Q: What does PBEsol+DMFT give for Ag₃Ni (C2/m, no. 12)?
A: The Sommerfeld constant is 11.336 mJ/(mol K²).

Task: estimate the r2SCAN meta-GGA result for Ga₂Ag₂Ca (I4/mmm, no. 139).
Answer: hull distance 49 meV/atom, cohesive energy 3.01 eV per atom, Fermi-level density of states 0.48 per eV per atom, band-structure Sommerfeld coefficient γ_band 5.65 mJ/(mol K²) and crystallographic density D_x 6.41 g/cm³

Task: estimate the DFT-LDA result for rock-salt NaBr (Fm-3m, no. 225).
Answer: linear CTE α_avg (300 K) 34.10 10⁻⁶/K, overall Grueneisen parameter (T = 300 K) 1.643, isobaric heat capacity at room temperature 50.78 J/(mol K) and standard entropy at 298.15 K 82.62 J/(mol K)
In the lab, NaBr (Fm-3m) shows a linear thermal expansion coefficient of 43 10⁻⁶/K (NaCl type), a Grüneisen parameter of 1.55 (expansion), a heat capacity of 51.38 J/(mol K) (298 K) and a standard entropy of 87 J/(mol K) (cubic, 298 K).

Task: estimate the DFT (PBEsol) result for InGa3Al2Sb6 (Pmm2).
Answer: min. optical phonon freq. at Γ (imag. as negative) 33.88 cm⁻¹, linear CTE α_avg (300 K) 4.899 10⁻⁶/K, overall Grueneisen parameter (T = 300 K) 0.569, isobaric heat capacity at room temperature 283.1 J/(mol K) and standard entropy at 298.15 K 459.6 J/(mol K)